CoTe in P63/mmc by r2SCAN+rVV10 => current spin polarisation (positive for majority spin) 0.00 %, Fermi velocity (RMS average) 3.22 10⁵ m/s, minimum plasma energy ħω_p over all directions 1.99 eV, resistivity–MFP product 38.9 10⁻¹⁶ Ω m², minimum ρλ over the transport axes 31.7 10⁻¹⁶ Ω m², highest ρλ among the transport axes 43.7 10⁻¹⁶ Ω m²
C14 HfAl2 in P63/mmc by r2SCAN+rVV10 => current spin polarisation (positive for majority spin) 0.00 %, Fermi velocity (RMS average) 3.25 10⁵ m/s, minimum plasma energy ħω_p over all directions 2.12 eV, resistivity–MFP product 39.5 10⁻¹⁶ Ω m², minimum ρλ over the transport axes 39.3 10⁻¹⁶ Ω m², highest ρλ among the transport axes 39.9 10⁻¹⁶ Ω m²
intermetallic ZrRh₂Au in Fm3̄m by r2SCAN meta-GGA => current spin polarisation (positive for majority spin) 0.00 %, minimum plasma energy ħω_p over all directions 4.20 eV, intraband plasma frequency maximised over crystal directions 4.20 eV, resistivity–MFP product 10.1 10⁻¹⁶ Ω m², minimum ρλ over the transport axes 10.1 10⁻¹⁶ Ω m², highest ρλ among the transport axes 10.1 10⁻¹⁶ Ω m²
tin telluride (SnTe₄) in R3̄m by r2SCAN meta-GGA => current spin polarisation (positive for majority spin) 0.00 %, minimum plasma energy ħω_p over all directions 2.69 eV, intraband plasma frequency maximised over crystal directions 2.98 eV, resistivity–MFP product 41.8 10⁻¹⁶ Ω m², minimum ρλ over the transport axes 39.4 10⁻¹⁶ Ω m², highest ρλ among the transport axes 47.6 10⁻¹⁶ Ω m²
intermetallic Ti₃In₂ in P4/m by r2SCAN meta-GGA => current spin polarisation (positive for majority spin) 0.00 %, minimum plasma energy ħω_p over all directions 1.49 eV, intraband plasma frequency maximised over crystal directions 1.67 eV, resistivity–MFP product 42.7 10⁻¹⁶ Ω m², minimum ρλ over the transport axes 31.7 10⁻¹⁶ Ω m², highest ρλ among the transport axes 51.7 10⁻¹⁶ Ω m²
TiCuAu3 in Cm by r2SCAN meta-GGA => current spin polarisation (positive for majority spin) 0.00 %, minimum plasma energy ħω_p over all directions 2.15 eV, intraband plasma frequency maximised over crystal directions 3.34 eV, resistivity–MFP product 26.0 10⁻¹⁶ Ω m², minimum ρλ over the transport axes 16.2 10⁻¹⁶ Ω m², highest ρλ among the transport axes 43.5 10⁻¹⁶ Ω m²
Au4Cd3Zn in P4/mmm by r2SCAN meta-GGA => current spin polarisation (positive for majority spin) 0.00 %, minimum plasma energy ħω_p over all directions 8.25 eV, intraband plasma frequency maximised over crystal directions 8.54 eV, resistivity–MFP product 10.1 10⁻¹⁶ Ω m², minimum ρλ over the transport axes 9.8 10⁻¹⁶ Ω m², highest ρλ among the transport axes 10.3 10⁻¹⁶ Ω m²
RbBa2Bi2O7 in I4mm by r2SCAN meta-GGA => current spin polarisation (positive for majority spin) 0.00 %, minimum plasma energy ħω_p over all directions 0.18 eV, intraband plasma frequency maximised over crystal directions 3.08 eV, resistivity–MFP product 60.2 10⁻¹⁶ Ω m², minimum ρλ over the transport axes 40.5 10⁻¹⁶ Ω m², Fermi velocity (RMS average) 5.99 10⁵ m/s
intermetallic ZrAg₂ in I4/mmm by r2SCAN meta-GGA => current spin polarisation (positive for majority spin) 0.00 %, minimum plasma energy ħω_p over all directions 2.36 eV, intraband plasma frequency maximised over crystal directions 3.24 eV, resistivity–MFP product 27.0 10⁻¹⁶ Ω m², minimum ρλ over the transport axes 22.4 10⁻¹⁶ Ω m², highest ρλ among the transport axes 46.4 10⁻¹⁶ Ω m²
lead tantalum sulfide (PbTa₃S₆) in P6₃/mcm by r2SCAN+rVV10 => current spin polarisation (positive for majority spin) 0.00 %, Fermi velocity (RMS average) 4.11 10⁵ m/s, minimum plasma energy ħω_p over all directions 0.62 eV, resistivity–MFP product 38.0 10⁻¹⁶ Ω m², minimum ρλ over the transport axes 26.0 10⁻¹⁶ Ω m², highest ρλ among the transport axes 508.0 10⁻¹⁶ Ω m²